## LaSe2 (Immm)
vdW-DF3-opt2 results
volume of the unit cell (Z = 4): 347.5 Å³

## CaGdAlO₄ (CALGO) (Aem2, #39)
r²SCAN results
volume of the unit cell (Z = 4): 318.6 Å³

## BaHg3Tl (I-4m2)
r²SCAN results
volume of the unit cell: 300.4 Å³
number of atoms in the cell: 10

## Mg₁₅Hf₁₆WN₃₂ (Pmm2, #25)
r²SCAN results
volume of the unit cell: 709.8 Å³
number of formula units Z: 1
volume per atom: 11.09 Å³

## RhCuAl₂ (P4/mmm, #123)
MACE-MPA-0 (machine-learned potential) results
volume of the unit cell: 53.21 Å³
number of formula units Z: 1
volume per atom: 13.30 Å³

## SrCu (Cmcm, #63)
BEEF-vdW results
volume of the unit cell (Z = 4): 235.1 Å³

## BaThSbS (P4/nmm, #129)
r²SCAN+rVV10 results
volume of the unit cell (16 atoms): 513.8 Å³
volume per atom: 32.11 Å³

## PbSi₃Ge₄ (R3m, #160)
r²SCAN results
volume of the unit cell (hexagonal axes, Z = 3): 566.5 Å³